Computed values

crystal	space group	case	theory	result	measured
PdDy₂BaO₅	P4/mbm	conduction electrons	r²SCAN with spin–orbit coupling	highest power factor over relaxation time (300 K) 18 ×10¹⁰ W/(m K² s); highest power factor over relaxation time (600 K) 23 ×10¹⁰ W/(m K² s); highest power factor over relaxation time (900 K) 21 ×10¹⁰ W/(m K² s)	-
Co₂LaB₂N	I4/mmm	-	r2SCAN	colour CIELAB (L*) 77; colour CIELAB (a*) 1; colour CIELAB (b*) 0.00; colour CIELAB (C*) 1	-
Zr₃Te₂	I4/mmm	-	r²SCAN+D4	net moment 0.00 μB/atom	-
NaCl	-	(110) surface plane, top layer NaCl, then NaCl	r2SCAN	surface energy 0.40 J/m2	NaCl (Fm-3m): surface energy = 0.3 J/m² (in air, splitting)
SnScLiF₆	P312	-	r²SCAN shifted to the HSE06 gap	onset of direct absorption at 1 per μm 5.84 eV; computed onset above band gap 0.16 eV; onset of direct absorption at 10 per μm 5.85 eV; direct absorption at 589 nm 0.00 per μm; efficiency of an ideal solar cell 0.5 μm thick by direct absorption 0.0 %	-
Sc₇Ge₂Te₂	Imm2	-	r²SCAN, with independent particles	film's extinction coefficient k at 365 nm 1.86; film's refractive index n at 365 nm 2.40	-
VAgRb₂S₄	Fddd	-	r²SCAN+rVV10	shear modulus 9.6 GPa; Young's modulus 25.0 GPa; Poisson ratio 0.31; density 3.46 g/cm³; hydrostatic bulk modulus 20.4 GPa; universal anisotropy index 1.8	-
KHg₂SO₃Cl₃	Cmc2₁	-	r²SCAN+rVV10	electrons per atom (filled shells, K 3p) 6.0; band centre from the valence band top (filled shells, K 3p) -11.15 eV; electrons per atom (filled shells, Hg 5d) 9.9; band centre from the valence band top (filled shells, Hg 5d) -5.45 eV; electrons per atom (filled shells, S 3p) 1.9; band centre from the valence band top (filled shells, S 3p) -6.27 eV	-